Computed values

Task: estimate the r2SCAN result for orthorhombic Pd2RhS4 (Imma).
Answer: energy above hull 69 meV/atom, cohesive energy 4.08 eV/atom, states at Fermi level 0.57 per eV per atom, unenhanced Sommerfeld coefficient 9.38 mJ/(mol K²) and density 5.95 g/cm³

Q: What does r2SCAN give for MnPt6Sb (P4/mmm)?
A: The energy above hull is 35 meV/atom, the cohesive energy is 5.34 eV/atom, the states at Fermi level is 0.48 per eV per atom, the unenhanced Sommerfeld coefficient is 9.04 mJ/(mol K²), the density is 17.71 g/cm³ and the formation energy with spin-orbit coupling is -0.330 eV/atom.

Task: estimate the PET-OMat, harmonic, on a structure that the potential relaxed and DFT didn't result for LaNiInRuO6 (P-1).
Answer: ratio of the lowest phonon gap's upper edge to its lower (1 if there is no gap) by a learned potential 1.03, zero-point energy by a learned potential 55.7 meV per atom and vibrational entropy at 298 K by a learned potential 229 J/(mol K)

Task: estimate the PBEsol+DMFT result for tetragonal Hf4NbC5 (I4/m).
Answer: electronic heat capacity coefficient γ 4.87 mJ/(mol K²)

Q: What does r2SCAN give for orthorhombic Sr2Pd3Ge5 (Ibam)?
A: The energy above hull is 2 meV/atom, the cohesive energy is 4.17 eV/atom, the states at Fermi level is 0.34 per eV per atom, the unenhanced Sommerfeld coefficient is 8.1 mJ/(mol K²) and the density is 7.17 g/cm³.

Q: What does r2SCAN give for rhombohedral AgMnSe2 (R3m)?
A: The energy above hull is 30 meV/atom, the cohesive energy is 3.30 eV/atom, the states at Fermi level is 0.40 per eV per atom, the unenhanced Sommerfeld coefficient is 3.76 mJ/(mol K²) and the density is 6.10 g/cm³.

Q: What does PBEsol+DMFT give for CrNi5 (P4/mmm)?
A: The electronic heat capacity coefficient γ is 56.832 mJ/(mol K²).

Q: What does PBEsol+DMFT give for tetragonal Ta4FeP (P4/mcc)?
A: The electronic heat capacity coefficient γ is 13.938 mJ/(mol K²).

Q: What does PBEsol+DMFT give for tetragonal NiBi4(101) (P4/nbm) (9.0-Å-thick slab)?
A: The electronic heat capacity coefficient γ is 6.085 mJ/(mol K²).

Q: What does r2SCAN give for CrIrPt (I4mm)?
A: The energy above hull is 77 meV/atom, the cohesive energy is 5.71 eV/atom, the states at Fermi level is 0.53 per eV per atom, the unenhanced Sommerfeld coefficient is 3.75 mJ/(mol K²), the density is 17.29 g/cm³ and the formation energy with spin-orbit coupling is -0.269 eV/atom.

Task: estimate the PBEsol+DMFT result for tetragonal ScIr2Co (P4/mmm).
Answer: electronic heat capacity coefficient γ 17.480 mJ/(mol K²)

Task: estimate the r2SCAN result for orthorhombic TiMoPd6 (Pmm2).
Answer: energy above hull 43 meV/atom, cohesive energy 4.70 eV/atom, states at Fermi level 0.67 per eV per atom, unenhanced Sommerfeld coefficient 12.72 mJ/(mol K²) and density 10.96 g/cm³

Task: estimate the r2SCAN result for monoclinic YZrCu (C2/m).
Answer: energy above hull 72 meV/atom, cohesive energy 4.66 eV/atom, states at Fermi level 1.00 per eV per atom, unenhanced Sommerfeld coefficient 7.05 mJ/(mol K²) and density 6.16 g/cm³

Task: estimate the r²SCAN+rVV10, harmonic, at constant volume result for hexagonal Ca2ThF6 (P6_3/mmc).
Answer: harmonic heat capacity at 298 K by r2SCAN 198.9 J/(mol K)

Task: estimate the r²SCAN+rVV10 result for monoclinic Zn2Sn2As3P (C2).
Answer: vibrational entropy (50 K) 35.2 J/(mol K), vibrational entropy (100 K) 98.4 J/(mol K), vibrational entropy (200 K) 201.6 J/(mol K), vibrational entropy (298 K) 273.6 J/(mol K), vibrational entropy (600 K) 407.2 J/(mol K) and vibrational entropy (1000 K) 508.0 J/(mol K)

Task: estimate the r2SCAN result for hexagonal SrCu2 (P6/mmm).
Answer: energy above hull 35 meV/atom, cohesive energy 3.23 eV/atom, states at Fermi level 0.37 per eV per atom, unenhanced Sommerfeld coefficient 2.64 mJ/(mol K²) and density 5.40 g/cm³

Q: What does r2SCAN give for Ag2HfS3 (Cmce)?
A: The vibrational entropy (50 K) is 44.4 J/(mol K), the vibrational entropy (100 K) is 97.2 J/(mol K), the vibrational entropy (200 K) is 177.0 J/(mol K), the vibrational entropy (298 K) is 231.0 J/(mol K), the vibrational entropy (600 K) is 331.8 J/(mol K) and the vibrational entropy (1000 K) is 407.4 J/(mol K).

Task: estimate the r2SCAN result for orthorhombic EuAmZr2O7 (Imma).
Answer: energy above hull 0.0 meV/atom, cohesive energy 6.79 eV/atom, states at Fermi level 0.56 per eV per atom, unenhanced Sommerfeld coefficient 14.5 mJ/(mol K²), density 7.62 g/cm³ and formation energy with spin-orbit coupling -3.564 eV/atom

Q: What does r²SCAN+rVV10 give for amorphous Hf45Si28Mg18Ti9 oxide (remark: a learned potential made the glass)?
A: The vibrational entropy at 300 K is 2.13 k_B per atom and the zero-point energy is 79.8 meV/atom.

Q: What does r2SCAN give for cubic Ti3Cu3N (Fd-3m)?
A: The energy above hull is 0.0 meV/atom, the cohesive energy is 5.05 eV/atom, the states at Fermi level is 0.77 per eV per atom, the unenhanced Sommerfeld coefficient is 12.81 mJ/(mol K²) and the density is 6.67 g/cm³.

Task: estimate the r2SCAN result for cubic ZrCoCuIn (F-43m).
Answer: energy above hull 35 meV/atom, cohesive energy 4.43 eV/atom, states at Fermi level 0.38 per eV per atom, unenhanced Sommerfeld coefficient 3.56 mJ/(mol K²) and density 8.47 g/cm³

Q: What does r2SCAN give for tetragonal Zr2TiRu3 (P4/mmm)?
A: The energy above hull is 37 meV/atom, the cohesive energy is 6.55 eV/atom, the states at Fermi level is 0.24 per eV per atom, the unenhanced Sommerfeld coefficient is 3.42 mJ/(mol K²) and the density is 9.03 g/cm³.

Task: estimate the PBEsol+DMFT result for orthorhombic VWC2 (Imm2).
Answer: electronic heat capacity coefficient γ 10.120 mJ/(mol K²)

Q: What does r2SCAN give for trigonal Ba3HoPu2O9 (P-3m1)?
A: The energy above hull is 16 meV/atom, the states at Fermi level is 0.74 per eV per atom, the unenhanced Sommerfeld coefficient is 26.4 mJ/(mol K²), the density is 8.09 g/cm³ and the net moment without 4f moments is 0.00 μB per formula unit.

Task: estimate the r²SCAN+rVV10 result for hexagonal BaAg3Te3 (P6_3/m).
Answer: energy above hull 103 meV/atom, cohesive energy 3.32 eV/atom, states at Fermi level 0.60 per eV per atom, unenhanced Sommerfeld coefficient 9.87 mJ/(mol K²), density 6.16 g/cm³ and formation energy with spin-orbit coupling -0.577 eV/atom

Q: What does r2SCAN give for HfIr3 (Pm-3m)?
A: The energy above hull is 0.0 meV/atom, the cohesive energy is 7.78 eV/atom, the states at Fermi level is 0.66 per eV per atom, the unenhanced Sommerfeld coefficient is 6.20 mJ/(mol K²), the density is 20.47 g/cm³ and the formation energy with spin-orbit coupling is -0.845 eV/atom.

Task: estimate the r2SCAN result for triclinic Nb6V2W (P-1).
Answer: energy above hull 65 meV/atom, cohesive energy 6.19 eV/atom, states at Fermi level 0.94 per eV per atom, unenhanced Sommerfeld coefficient 19.89 mJ/(mol K²), density 9.20 g/cm³ and formation energy with spin-orbit coupling 0.024 eV/atom

Task: estimate the r2SCAN result for tetragonal Zr4AlSi (P4/mcc).
Answer: energy above hull 24 meV/atom, cohesive energy 5.76 eV/atom, states at Fermi level 0.73 per eV per atom, unenhanced Sommerfeld coefficient 10.38 mJ/(mol K²) and density 5.76 g/cm³

Q: What does r2SCAN give for hexagonal Ti6ZnBi2 (P-62m)?
A: The energy above hull is 36 meV/atom, the cohesive energy is 3.98 eV/atom, the states at Fermi level is 0.61 per eV per atom, the unenhanced Sommerfeld coefficient is 13.05 mJ/(mol K²), the density is 7.55 g/cm³ and the formation energy with spin-orbit coupling is -0.168 eV/atom.

Task: estimate the PBEsol+DMFT result for Rh3Ni (Pm-3m).
Answer: electronic heat capacity coefficient γ 31.960 mJ/(mol K²)

Q: What does r2SCAN give for orthorhombic TiRhIrPt (Pmmm)?
A: The energy above hull is 7 meV/atom, the cohesive energy is 6.56 eV/atom, the states at Fermi level is 0.43 per eV per atom, the unenhanced Sommerfeld coefficient is 4.04 mJ/(mol K²), the density is 15.57 g/cm³ and the formation energy with spin-orbit coupling is -0.824 eV/atom.

Q: What does r²SCAN, harmonic give for trigonal Zr3C2N (P-3m1)?
A: The ratio of the lowest phonon gap's upper edge to its lower (1 if there is no gap) by r2SCAN is 1.16, the zero-point energy by r2SCAN is 67.3 meV per atom and the vibrational entropy at 298 K by r2SCAN is 105.0 J/(mol K).